compound, space group, method, remark, result
C6H8N2Se2, P21/c, rVV10, -, cell volume V 414.4 Å³; number of formula units Z 2
Ga2GeMgN4, #121, r²SCAN, -, volume of the conventional unit cell (16 atoms) 185.0 Å³
NaBiPb2O6, P4mm, r²SCAN, -, unit cell volume (10 atoms) 159.7 Å³; volume per atom 15.97 Å³
Pb5Se6Zn, #12, r²SCAN, -, unit cell volume (Z = 2) 667.0 Å³; volume per atom 27.79 Å³
ZrRuSi, P-62m, PET-MAD-S 1.6 (machine-learned potential), -, conventional cell volume 142.7 Å³; number of atoms in the cell 9; volume per atom 15.85 Å³
AsNNb2, #194, GGA-PBE, -, conventional cell volume (Z = 2) 114.1 Å³
β-FeO4S, -, MACE-MPA-0 (machine-learned potential), -, cell volume (Z = 4) 300.5 Å³; volume per atom 12.52 Å³
BaFe2LaO6, #225, r²SCAN, doubtful, conventional cell volume 480.7 Å³; number of formula units Z 4